Compound, Space group, Theory, Width of the photon-energy range with hyperbolic dispersion [eV], Mean imaginary dielectric constant ε₂ due to interband transitions at wavelengths of 800 to 2500 nm
Bi2GaMg, "P4/mmm, no. 123", r2SCAN+rVV10, 0.00, 32
AlAuPr, "Pnma, no. 62", r²SCAN, 0.00, 35
GaPtPdLi, "I-4m2, no. 119", r²SCAN, 0.00, 24
AgRh5Ca2Si2, "P4/mbm, no. 127", r²SCAN, 0.00, 26
AuPt5Mg2, "Pbam, no. 55", r²SCAN, 0.00, 38
Rh5NbSc4, "P4/mmm, no. 123", r²SCAN, 0.00, 43
AgPdBaSb2, "P4/nmm, no. 129", r2SCAN+rVV10, 0.00, 28
Y4CI5, "C2/m, no. 12", r2SCAN+rVV10, 0.48, 3.9